| formula | symmetry | theory | average QTAIM charge of Sc [e] | average QTAIM charge of Zr [e] | average QTAIM charge of Zn [e] |
|---|---|---|---|---|---|
| Sc2 Zn2 Zr1 | #127 | r²SCAN | 1.41 | 0.34 | -1.58 |